* Bi2S2Te (C2/m): r2SCAN+D3(BJ) cell volume (10 atoms) 288.2 Å³
* Na2PdH4 (P4/mmm): DFT (r2SCAN) cell volume (Z = 1) 88.76 Å³, volume per atom 12.68 Å³
* Na2CdPd2O6 (C2/m): DFT (r2SCAN) cell volume (Z = 2) 275.0 Å³
* Ni6GeSi5 (Pmm2): GFN1-xTB (tight binding) (remark: doubtful: it relaxed to a cell whose proportions differ from the given one's by over 8%) cell volume 160.2 Å³, number of formula units Z 1
* AgTl3Bi (Amm2): DFT (r2SCAN) cell volume 283.2 Å³, number of formula units Z 2
* TaNbN2 (P-6): PET-OMat-S (machine-learned potential) cell volume 140.3 Å³, number of formula units Z 3, volume per atom 11.69 Å³
* OsGe2 (C2/m): optB88-vdW cell volume 194.2 Å³, number of atoms in the cell 12
* phenacite-type Ge3N4: rev-vdW-DF2 cell volume (Z = 2) 175.8 Å³
* ReSSe (P-6m2): PBE+D3(BJ) cell volume (6 atoms) 107.2 Å³, volume per atom 17.87 Å³
* CsBeP (P4/nmm): r2SCAN+rVV10 cell volume 181.8 Å³, number of formula units Z 2, volume per atom 30.30 Å³
* Hf3ZrN4 (Pm-3m): PET-OMat-S (machine-learned potential) cell volume 94.14 Å³, number of atoms in the cell 8
* VOF3 (Cm): r2SCAN+rVV10 cell volume 482.8 Å³, number of atoms in the cell 40